r2SCAN+rVV10 predicts that K3AuS2 in R-3c has a unit-cell volume (hexagonal axes, 36 atoms) of 1110 Å³ and a volume per atom of 30.82 Å³.
r2SCAN gives RuIrNi2Cu8 in I4/mmm a unit-cell volume of 282.3 Å³ and a number of atoms in the cell of 24.
r2SCAN predicts that Mg₃HgSe₂Te₂ in No. 47 has a unit-cell volume of 195.1 Å³ and a number of formula units Z of 1.
r2SCAN predicts that CuMgF₅ in No. 15 has a unit-cell volume (28 atoms) of 324.2 Å³.
LC-ωPBE predicts that LiNiO₆I in No. 149 has a unit-cell volume of 95.62 Å³, a number of formula units Z of 1 and a volume per atom of 10.62 Å³.
r2SCAN+rVV10 predicts that La₂Te in No. 139 has a unit-cell volume of 381.1 Å³ and a number of atoms in the cell of 12.
MACE-MPA-0 (machine-learned potential) predicts that rhombohedral AlLaO₃ has a unit-cell volume (hexagonal axes) of 335.2 Å³ and a number of formula units Z of 6.
r2SCAN gives Ti₂V₃CrB₂C₄ in No. 38 a unit-cell volume of 222.7 Å³, a number of formula units Z of 2 and a volume per atom of 9.280 Å³.